DFT results

When a (110)-oriented surface of Sr4FeSbO8 (Cmmm, no. 65) (top layer a half layer of Fe, then Sr) is calculated with r2SCAN+U, the E_CBM − ESS (lowest unoccupied surface state) is 1.36 eV and the scalar surface stress ½ Tr f (positive if tensile) is -0.2 N/m.

When Mg5Rh4Pt (P4/mmm) is calculated with DFT-HSE06 (remark: doubtful: it includes the strain energy of another functional's geometry), the enthalpy of formation is -0.70 eV/atom.

When a film of rhombohedral NaYS2(0001) on cubic Na2S(111) is calculated with r2SCAN+rVV10 with HSE06 band edges, the hole barrier from NaYS2 into Na2S is -0.372 eV and the electron barrier from Na2S into NaYS2 is -0.776 eV.

We ran DFT-r2SCAN on CaFeCuC (P4/nmm) and found that its ⟨V_Bader⟩(Ca) is 14.1 Å³, its ⟨V_Bader⟩(Fe) is 9.7 Å³, its ⟨V_Bader⟩(Cu) is 20.4 Å³ and its ⟨V_Bader⟩(C) is 13.9 Å³.

We ran DFT-r2SCAN on KOs2O6 (P-1, no. 2) and found that its Drude plasma energy ħΩ_p is 1.43 eV, its RMS Fermi velocity is 1.92 ×10⁵ m/s, its product of resistivity and mean free path is 50.1 ×10⁻¹⁶ Ω m², its lowest plasma frequency ωp is 1.13 eV, its Drude plasma energy (maximum over directions) is 1.82 eV and its electrical resistivity times electron mean free path (ρ·λ) for transport along the best axis is 32.7 ×10⁻¹⁶ Ω m².

We ran DFT-r2SCAN on Ba2PtGa3 (Pmm2, no. 25) and found that its modulus of rigidity is 21.1 GPa, its E is 55.2 GPa, its lateral contraction ratio ν is 0.31, its D_calc is 6.79 g cm⁻³, its bulk modulus under hydrostatic loading is 47.3 GPa and its universal anisotropy is 0.23.

When Tl2NiGeO6 (P2_1/c, no. 14) is calculated with r2SCAN+U, the K0 is 179 GPa.

We ran DFT-r2SCAN on La6CuSn2 (P-62m, no. 189) and found that its Drude plasma energy ħΩ_p is 2.17 eV, its RMS Fermi velocity is 2.83 ×10⁵ m/s, its product of resistivity and mean free path is 31.4 ×10⁻¹⁶ Ω m², its lowest plasma frequency ωp is 1.81 eV, its Drude plasma energy (maximum over directions) is 2.76 eV and its electrical resistivity times electron mean free path (ρ·λ) for transport along the best axis is 20.3 ×10⁻¹⁶ Ω m².

When La2Ni2AsP (P-6m2, no. 187) is calculated with DFT-r2SCAN, the reflectance trough wavelength is 700 nm and the reflectivity at the dip wavelength is 38 %.

We ran r2SCAN + spin-orbit coupling on PMN (Pb3MgNb2O9) (Cm, no. 8) and found that its spin splitting ΔEVB is 8 meV, its valence-band spin-splitting constant is 0.29 eV Å, its conduction-band spin splitting is 12 meV and its conduction-band spin-splitting coefficient α is 0.11 eV Å.

When BaMnFeAs2 (I-4m2) is calculated with DFT-r2SCAN, the NN Fe–As separation is 2.50 Å, the NN Mn–As separation is 2.50 Å and the NN Ba–As separation is 3.46 Å.

When potassium hexafluororhodate(IV) (K2RhF6) (P-3m1, no. 164) is calculated with DFT-HSE06, the optical dielectric constant is 2.35, the refractive index is 1.53, the birefringence Δn is 0.030, the normal-incidence reflectivity from ε∞ is 0.044 and the electronic dipole polarizability is 9.66 Å³ per formula unit.